DFT results

- hexagonal barium chromium nitride (Ba3CrN3) [P6_3/m]: DFT-r2SCAN number of electrons outside the atoms per formula unit 0.23
- vertical BiOCl/GaTe heterostructure of monolayers: HSE06 with r2SCAN's spin-orbit shift calculated bandgap of GaTe 2.11 eV, calculated bandgap of BiOCl 3.51 eV
- NpAsS [P21/m]: DFT-r2SCAN magnetization M 1.32 Bohr magnetons per atom
- tetragonal Mn-Pd compound Mn7Pd9 [I4/mmm]: DFT-r2SCAN average linear thermal expansion coefficient at 1000 K 13.4 ppm/K
- cubic inverse Heusler Mn2RhGa: DFT-r2SCAN calculated band gap 0.00 eV
- CrB-type YSi [Cmcm]: DFT-PBEsol volume 21.1 Å^3/atom
- hexagonal Hg3AsS4Cl [P6_3mc]: DFT-r2SCAN modulus of elasticity in shear 14.2 GPa, modulus of elasticity 36.5 GPa, Poisson ratio 0.28, ρ 6.17 g/cm3, incompressibility K 22.0 GPa, universal anisotropy factor AU 1.7
- trigonal PbSi2Se2 [P-3m1]: r2SCAN+rVV10 modulus of elasticity in shear 30 GPa, modulus of elasticity 76 GPa